Calculations on Mn₂NiCu₂ in P4₂/m with r2SCAN yield a formation energy from the elements of -0.07 eV per atom. Calculations on B6C in R-3m with r2SCAN yield a C11 of 588 GPa, a C12 of 115 GPa, a C13 of 50.1 GPa, a C33 of 424 GPa, a C44 of 108 GPa and a C14 of 1.8 GPa.